Simulation summary

a-SiScAlLaOxNy (Si:Sc:Al:La = 57:23:11:9, O:N = 69:31) / HSE06 hybrid DFT (remark: a learned potential made the glass) / calculated gap with tail states 4.249 eV